Sr2InSn (space group P21/m)
functional: PBEsol
unit cell volume: 274.5 Å³
number of atoms in the cell: 8
volume per atom: 34.31 Å³